r2SCAN gives the V-Pt compound V5Pt in C2/m, #12 a formation energy from the elements of -0.33 eV/atom.